Calculated properties

[DFT (r2SCAN)] orthorhombic BaAuZn2Al in Imm2: ⟨V_Bader⟩(Ba) = 26.1 Å^3, ⟨V_Bader⟩(Au) = 31.5 Å^3, ⟨V_Bader⟩(Zn) = 20.0 Å^3, ⟨V_Bader⟩(Al) = 14.7 Å^3
[DFT (r2SCAN)] rhombohedral Mn3VS6 in R3: ⟨V_Bader⟩(Mn) = 10.1 Å^3, ⟨V_Bader⟩(V) = 9.8 Å^3, ⟨V_Bader⟩(S) = 23.0 Å^3
[DFT (r2SCAN)] rhombohedral CaCuAu4Zn2 in R-3m: ⟨V_Bader⟩(Ca) = 13.8 Å^3, ⟨V_Bader⟩(Cu) = 11.0 Å^3, ⟨V_Bader⟩(Au) = 23.5 Å^3, ⟨V_Bader⟩(Zn) = 13.0 Å^3
[DFT (r2SCAN)] VW2Mn5B2 in P4/mbm: ⟨V_Bader⟩(V) = 9.5 Å^3, ⟨V_Bader⟩(W) = 14.4 Å^3, ⟨V_Bader⟩(Mn) = 10.5 Å^3, ⟨V_Bader⟩(B) = 8.2 Å^3
[r²SCAN+rVV10] hexagonal Tl3OCl in P63/mmc: ⟨V_Bader⟩(Tl) = 27.8 Å^3, ⟨V_Bader⟩(O) = 13.0 Å^3, ⟨V_Bader⟩(Cl) = 30.9 Å^3
[r²SCAN+rVV10] CsH2I3 in P-1: ⟨V_Bader⟩(Cs) = 41.2 Å^3, ⟨V_Bader⟩(H) = 6.2 Å^3, ⟨V_Bader⟩(I) = 51.2 Å^3
[DFT (r2SCAN)] tetragonal TaW4Ge2Si8 in I4/mmm: ⟨V_Bader⟩(Ta) = 13.9 Å^3, ⟨V_Bader⟩(W) = 15.4 Å^3, ⟨V_Bader⟩(Ge) = 15.1 Å^3, ⟨V_Bader⟩(Si) = 12.9 Å^3
[r²SCAN+U] trigonal Ba3CoSn2O9 in P-3m1: ⟨V_Bader⟩(Ba) = 21.1 Å^3, ⟨V_Bader⟩(Co) = 7.2 Å^3, ⟨V_Bader⟩(Sn) = 9.6 Å^3, ⟨V_Bader⟩(O) = 12.7 Å^3
[DFT (r2SCAN)] rhombohedral Y2ZrNi9 in R-3m: ⟨V_Bader⟩(Y) = 14.0 Å^3, ⟨V_Bader⟩(Zr) = 14.4 Å^3, ⟨V_Bader⟩(Ni) = 13.6 Å^3
[r²SCAN+U] triclinic MnBO3 in P-1: ⟨V_Bader⟩(Mn) = 8.0 Å^3, ⟨V_Bader⟩(B) = 1.5 Å^3, ⟨V_Bader⟩(O) = 12.1 Å^3
[DFT (r2SCAN)] rhombohedral Sc6TeO12 in R-3: ⟨V_Bader⟩(Sc) = 8.5 Å^3, ⟨V_Bader⟩(Te) = 8.4 Å^3, ⟨V_Bader⟩(O) = 13.1 Å^3
[r²SCAN+U] monoclinic Li2VO2F2 in Cm: ⟨V_Bader⟩(Li) = 2.9 Å^3, ⟨V_Bader⟩(V) = 7.6 Å^3, ⟨V_Bader⟩(O) = 14.2 Å^3, ⟨V_Bader⟩(F) = 13.5 Å^3
[DFT (r2SCAN)] NbPdS2 in P63/mmc: ⟨V_Bader⟩(Pd) = 21.2 Å^3, ⟨V_Bader⟩(Nb) = 12.7 Å^3, ⟨V_Bader⟩(S) = 19.0 Å^3
[r²SCAN+rVV10] monoclinic C14H14N4S2 in P21/c: ⟨V_Bader⟩(C) = 9.6 Å^3, ⟨V_Bader⟩(H) = 6.0 Å^3, ⟨V_Bader⟩(N) = 14.2 Å^3, ⟨V_Bader⟩(S) = 31.0 Å^3
[r²SCAN+rVV10] C3H14F2N2O13S2U2 in P21: ⟨V_Bader⟩(N) = 12.8 Å^3, ⟨V_Bader⟩(H) = 3.9 Å^3, ⟨V_Bader⟩(U) = 14.4 Å^3, ⟨V_Bader⟩(C) = 8.0 Å^3, ⟨V_Bader⟩(O) = 16.5 Å^3, ⟨V_Bader⟩(S) = 3.5 Å^3
[DFT (r2SCAN)] SrAu6Al in R-3m: ⟨V_Bader⟩(Sr) = 19.5 Å^3, ⟨V_Bader⟩(Au) = 24.8 Å^3, ⟨V_Bader⟩(Al) = 6.5 Å^3
[DFT (r2SCAN)] tetragonal RhAg2Zn5 in I4/mmm: ⟨V_Bader⟩(Rh) = 17.8 Å^3, ⟨V_Bader⟩(Ag) = 17.2 Å^3, ⟨V_Bader⟩(Zn) = 12.8 Å^3
[DFT (r2SCAN)] tetragonal Mg2Pd9Au in P4/mmm: ⟨V_Bader⟩(Mg) = 5.3 Å^3, ⟨V_Bader⟩(Pd) = 17.3 Å^3, ⟨V_Bader⟩(Au) = 17.2 Å^3
[DFT (r2SCAN)] tetragonal TaCo4Al5 in P4/mmm: ⟨V_Bader⟩(Ta) = 19.5 Å^3, ⟨V_Bader⟩(Co) = 18.3 Å^3, ⟨V_Bader⟩(Al) = 6.2 Å^3
[DFT (r2SCAN)] trigonal RhPtBi2 in P-3m1: ⟨V_Bader⟩(Rh) = 19.0 Å^3, ⟨V_Bader⟩(Pt) = 22.5 Å^3, ⟨V_Bader⟩(Bi) = 23.3 Å^3
[DFT (r2SCAN)] hexagonal La7Pt3 in P63mc: ⟨V_Bader⟩(La) = 29.3 Å^3, ⟨V_Bader⟩(Pt) = 33.9 Å^3
[DFT (r2SCAN)] hexagonal HfZrNi4Al2 in P-6m2: ⟨V_Bader⟩(Hf) = 13.5 Å^3, ⟨V_Bader⟩(Zr) = 13.6 Å^3, ⟨V_Bader⟩(Ni) = 18.0 Å^3, ⟨V_Bader⟩(Al) = 7.8 Å^3
[DFT (r2SCAN)] orthorhombic CaCu2Ga5 in Immm: ⟨V_Bader⟩(Ca) = 14.4 Å^3, ⟨V_Bader⟩(Cu) = 16.1 Å^3, ⟨V_Bader⟩(Ga) = 17.9 Å^3
[r²SCAN+rVV10] tetragonal KNaCeBr6 in P42nm: ⟨V_Bader⟩(K) = 21.3 Å^3, ⟨V_Bader⟩(Na) = 9.9 Å^3, ⟨V_Bader⟩(Ce) = 18.8 Å^3, ⟨V_Bader⟩(Br) = 44.1 Å^3